| Compound | Space group | System | Theory | Magnetization M [μB/atom] |
|---|---|---|---|---|
| Co4FeZr | F-43m | -1.2% equibiaxial strain in (001) | r²SCAN | 1.4 |